{"compound": "monoclinic As8 Cd1 Si4 Zn3", "space_group": "C2, monoclinic", "method": "DFT (PBEsol)", "cell volume [Å³]": 703.1, "number of formula units Z": 2, "volume per atom [Å³]": 21.97}
{"compound": "tetragonal Sc-Cu-Au-Ag compound Sc₄CuAuAg₆", "space_group": "I4mm, tetragonal", "method": "DFT (r2SCAN)", "unit-cell volume (24 atoms) [Å³]": 434.3, "volume per atom [Å³]": 18.10}
{"compound": "monoclinic titanium tantalum niobium silicide (TiTaNbSi₆)", "space_group": "P2, monoclinic", "method": "SevenNet-l3i5 (machine-learned potential)", "conventional cell volume [Å³]": 131.2, "number of formula units Z": 1}
{"compound": "trigonal Tl-Bi compound Tl₄Bi", "space_group": "P3̄m1, trigonal", "method": "HISS", "unit cell volume (Z = 1) [Å³]": 150.8, "volume per atom [Å³]": 30.15}